DFT results

Formula & Space group & Method & Remark & Result \\
\hline
VCo2Ga intermetallic & Fm-3m & PET-OMat-S (machine-learned potential) & - & unit cell volume (16 atoms) 191.4 Å³ \\
potassium barium chloride (K2BaCl4) & I-42d & DFT-PBE & - & unit cell volume 852.3 Å³; number of atoms in the cell 28 \\
Li4H3O3Cl & P21/m & DFT-PBE & - & unit cell volume (Z = 2) 251.1 Å³ \\
barium calcium hafnium oxide (Ba2Ca4HfO8) & I4/mmm & DFT-PBEsol & - & unit cell volume (Z = 2) 499.4 Å³; volume per atom 16.65 Å³ \\
zirconium tungsten sulfide (ZrWS4) & P-6m2 & BEEF-vdW & - & unit cell volume (Z = 1) 129.4 Å³ \\
strontium gold chromium oxide (Sr2AuCrO4) & P4/mmm & DFT-PBEsol & not the ground state & unit cell volume (Z = 1) 113.7 Å³ \\
KAu (potassium auride) & Fm-3m & LC-ωPBE & - & unit cell volume (Z = 4) 307.8 Å³; volume per atom 38.47 Å³ \\
In2GaAlO6 & Cm & DFT-PBE & - & unit cell volume 244.0 Å³; number of atoms in the cell 20 \\
ScPt4Zn11 intermetallic & P4/mmm & DFT-PBEsol & - & unit cell volume (16 atoms) 226.4 Å³; volume per atom 14.15 Å³ \\
Zr3S3Se2Te & Cm & r²SCAN+D3(BJ) & - & unit cell volume (Z = 2) 457.4 Å³; volume per atom 25.41 Å³ \\
tantalum niobium phosphide (Ta2Nb5P7) & C2/m & DFT-PBE & - & unit cell volume 460.3 Å³; number of formula units Z 2 \\
cesium copper chromium fluoride (CsCuCrF6) & P41 & DFT (r2SCAN) & - & unit cell volume 549.4 Å³; number of formula units Z 4; volume per atom 15.26 Å³ \\
RuIr3 & Pm-3m & MACE-MPA-0 (machine-learned potential) & - & unit cell volume 57.08 Å³; number of atoms in the cell 4; volume per atom 14.27 Å³ \\
Fe3Li2TeO8 & P63mc & SevenNet-0 (machine-learned potential) & - & unit cell volume 311.4 Å³; number of formula units Z 2 \\
mercury indium bromide (HgIn4Br4) & C2/m & r²SCAN+rVV10 & - & unit cell volume 605.5 Å³; number of formula units Z 2 \\
palladium nickel boride (PdNi3B2) & Fmm2 & DFT-PBEsol & - & unit cell volume (Z = 4) 223.2 Å³; volume per atom 9.299 Å³ \\
BaFeBr4 & I4122 & r²SCAN+U+rVV10 & - & unit cell volume 896.4 Å³; number of atoms in the cell 24 \\
ZnCu2GeSeSTe2 & Cm & DFT (r2SCAN) & - & unit cell volume (16 atoms) 376.3 Å³ \\
Hf5Ge3Si & P63/mcm & DFT (r2SCAN) & - & unit cell volume 326.5 Å³; number of atoms in the cell 18 \\
scheelite-type yttrium arsenate & - & DFT (r2SCAN) & - & unit cell volume (24 atoms) 279.8 Å³; volume per atom 11.66 Å³ \\
Nb2TaBa2TlO10 & Cmcm & DFT (r2SCAN) & - & unit cell volume 1014 Å³; number of formula units Z 4 \\
scandium aluminum oxide (Sc3AlO6) & R-3 & r²SCAN+rVV10 & - & unit cell volume (hexagonal axes, Z = 6) 655.2 Å³ \\
zirconium tantalum oxide (ZrTa2O7) & Ima2 & r²SCAN+rVV10 & - & unit cell volume (Z = 4) 488.4 Å³; volume per atom 12.21 Å³ \\
antiperovskite Mg3NAs & - & LAK & - & unit cell volume 74.04 Å³; number of atoms in the cell 5 \\
YAs2P & Pm & PET-OMat-S (machine-learned potential) & - & unit cell volume 85.19 Å³; number of formula units Z 1 \\
molybdenum tin selenide (Mo15Sn2Se19) & R-3c & CAM-B3LYP & - & unit cell volume (hexagonal axes) 5003 Å³; number of formula units Z 6; volume per atom 23.16 Å³ \\
magnesium tin bromide (MgSn2Br6) & C2/m & r²SCAN+rVV10 & - & unit cell volume (18 atoms) 551.4 Å³ \\
As2Te3 & P63mc & rev-vdW-DF2 & - & unit cell volume (Z = 2) 283.8 Å³; volume per atom 28.38 Å³ \\
CoPd2Ni5 intermetallic & C2/m & SevenNet-0 (machine-learned potential) & - & unit cell volume 196.4 Å³; number of atoms in the cell 16; volume per atom 12.27 Å³ \\
mercury nickel platinum oxide (HgNiPtO4) & P4122 & r²SCAN+U & - & unit cell volume 347.8 Å³; number of formula units Z 4 \\
LaAgAu2 intermetallic & I4/mmm & DFT (r2SCAN) & - & unit cell volume (Z = 2) 181.0 Å³ \\
Ni7Pd intermetallic & Fm-3m & DFT (r2SCAN) & - & unit cell volume (32 atoms) 358.1 Å³ \\